CrB-type YSi (Cmcm) was studied in DFT (PBEsol), where its cell volume equals 168.3 Å³, its number of atoms in the cell equals 8 and its volume per atom equals 21.04 Å³.

Within DFT (r2SCAN), K$_2$PdHg$_2$Cl$_8$ (potassium palladium mercury chloride) (C2/m) is found to have a cell volume of 705.2 Å³ and a number of formula units Z of 2.

Li$_2$MgGe (lithium magnesium germanide) (R-3m) was studied in DFT (r2SCAN), where its cell volume (hexagonal axes) equals 802.1 Å³ and its number of atoms in the cell equals 48.

LiBH8O7 (P-1) was studied in PBE+D3(BJ), where its cell volume (Z = 2) equals 257.2 Å³.

Within DFT (r2SCAN), La$_2$LiCCl$_2$ (P-3m1) is found to have a cell volume (Z = 1) of 129.8 Å³.

Within r2SCAN+D4, moncheite (PtTe$_2$) is found to have a cell volume of 75.42 Å³, a number of formula units Z of 1 and a volume per atom of 25.14 Å³.

Within DFT (r2SCAN), Ta$_4$N (tantalum nitride) (I4/mmm) is found to have a cell volume (10 atoms) of 154.0 Å³.

Within r2SCAN+rVV10, cubic K$_3$Sb is found to have a cell volume (16 atoms) of 589.0 Å³.

Within DFT (LDA), PtZrSe3Te (P3m1) is found to have a cell volume of 133.7 Å³ and a number of atoms in the cell of 6.

CdHSF (Pmn2$_1$) was studied in r2SCAN+rVV10, where its cell volume equals 291.7 Å³ and its number of atoms in the cell equals 16.

Within r2SCAN+U+rVV10, W$_3$Mo$_2$Cl$_{15}$ (tungsten molybdenum chloride) (C2/m) is found to have a cell volume of 1931 Å³, a number of formula units Z of 4 and a volume per atom of 24.14 Å³.

Within DFT (PBEsol), Ba$_2$N (barium nitride) (R-3m) is found to have a cell volume (hexagonal axes) of 300.0 Å³, a number of formula units Z of 3 and a volume per atom of 33.34 Å³.

CuGa$_4$AlTe$_8$ (copper gallium aluminum telluride) (P-42m) was studied in PET-OMat-S (machine-learned potential), where its cell volume equals 437.8 Å³ and its number of atoms in the cell equals 14.

BeCdGe2Sb4 (I-4) was studied in DFT (PBEsol), where its cell volume (Z = 2) equals 445.7 Å³.

Within RPBE, α-CsHF2 (I4/mcm) is found to have a cell volume (Z = 4) of 331.5 Å³.

NbAs (Fm-3m) was studied in r2SCAN+rVV10, where its cell volume (Z = 4) equals 145.9 Å³.